DFT results

Be₄OS₃ (Pmn2₁)
functional: hybrid DFT (HSE06)
calculated energy gap: 4.8 eV

Ba₃Fe₂O₈ (barium iron oxide) (R3̄m)
functional: MS-B86bl
calculated energy gap: 0.0 eV

PbBi₂NpO₈ (lead bismuth neptunium oxide) (Cmmm)
functional: hybrid DFT (HSE06)
calculated energy gap: 0.0 eV

Hf₂S₃ (hafnium sulfide) (R3̄), (112̄0) face, thickness t = 9.1 Å
functional: DFT-PBEsol
calculated energy gap: 0.0 eV